At the r2SCAN+rVV10 shifted to the HSE06 gap level, C6H8ClN3O5 (space group P-1) shows an onset of direct absorption at 1 per μm of 4.27 eV, a calculated onset above band gap of 0.10 eV, an onset of direct absorption at 10 per μm of 4.27 eV, a direct absorption at 589 nm of 0.00 per μm and an efficiency of an ideal solar cell 0.5 μm thick by direct absorption of 0.0 %.
At the r²SCAN level, Mn2TaGa (space group Fm-3m) shows a mean Bader charge (Mn) of 0.02 e, a mean Bader charge (Ta) of 0.38 e and a mean Bader charge (Ga) of -0.43 e.
At the r²SCAN level, MgCrRh6 (space group P4/mmm) shows an electrons per atom (filled shells, Cr 3d) of 4.9, a band centre from the Fermi level (filled shells, Cr 3d) of -2.42 eV, an electrons per atom (filled shells, Rh 4d) of 8.3 and a band centre from the Fermi level (filled shells, Rh 4d) of -2.77 eV.
According to r2SCAN+U, CrSbPoO6 (space group P-31c) has a mean Bader basin volume (Cr) of 7.7 Å³, a mean Bader basin volume (Sb) of 8.9 Å³, a mean Bader basin volume (Po) of 15.7 Å³ and a mean Bader basin volume (O) of 13.1 Å³.
According to r²SCAN, BaSrZn4AlSn3 (space group I2_12_12_1) has a mean distance from Sr to its 16 nearest neighbours of 3.579 Å.
According to r²SCAN, La4Ge3S12 (space group R3c) has an electron mass (in the ab plane) of 3.6 m_e and an electron mass (along c) of 2.2 m_e.
According to r²SCAN, Ta5Rh (space group C2/m) has a reflectance (450 nm) of 57 %, a reflectance (550 nm) of 63 %, a reflectance (633 nm) of 65 % and a reflectance (650 nm) of 65 %.
According to r2SCAN+rVV10, AlF3(10-14) grown on AlAs(110) has a work of separation of 0.90 J/m², a shortest distance across of 1.80 Å and an interface dipole of 1.63 eV.